Computed values

Q: What does HSEsol give for Rb2CuRhCl6 [P-3m1]?
A: The M_tot is 0.00 μB per formula unit.

Task: estimate the r2SCAN+rVV10 result for NbNS [R-3m, No. 166].
Answer: M_tot 0.00 μB per formula unit

Q: What does PBE0 give for Pb8Ge7MoF48 [P-1, No. 2] (remark: the magnetic order is undecided)?
A: The M_tot is 2.00 μB per formula unit.

Q: What does DFT-r2SCAN give for AuMg2Dy2Ge3 [P63/mmc, No. 194] (remark: 4f moments left out)?
A: The M_tot is 0.00 μB per formula unit.

Task: estimate the r2SCANh result for Cu14MgHg6In13BS35 [P1].
Answer: M_tot 0.00 μB per formula unit

Task: estimate the DFT-r2SCAN result for AuPd6Fe [P4/mmm, No. 123].
Answer: M_tot 5.29 μB per formula unit

Q: What does DFT-r2SCAN give for CrAl2S4 [P-1, No. 2]?
A: The M_tot is 0.00 μB per formula unit.

Task: estimate the DFT-r2SCAN result for AlZn2Ni [P21/m, No. 11].
Answer: M_tot 0.00 μB per formula unit

Q: What does r2SCANh give for NbSr2O3N [Cmc21, No. 36]?
A: The M_tot is 0.00 μB per formula unit.

Q: What does r2SCAN+U give for cobalt gallate (CoGa2O4) [P4122, No. 91]?
A: The M_tot is 0.00 μB per formula unit.

Q: What does HSEsol give for Au4AgI4Cl [I212121, No. 24]?
A: The M_tot is 0.00 μB per formula unit.

Task: estimate the DFT-PBEsol result for TiEuO3Cl [C2/m, No. 12].
Answer: M_tot 6.0 μB per formula unit

Q: What does DFT-HSE06 give for Al2O3 [Cmc21]?
A: The M_tot is 0.00 μB per formula unit.

Q: What does DFT-r2SCAN give for Zn7Mo16TcO56 [P1] (remark: the magnetic order is undecided)?
A: The M_tot is 3.00 μB per formula unit.

Q: What does DFT-r2SCAN give for LuNa3Sb2 [Ibam, No. 72]?
A: The M_tot is 0.00 μB per formula unit.

Task: estimate the r2SCAN+rVV10 result for CdOI2 [R3m, No. 160].
Answer: M_tot 0.00 μB per formula unit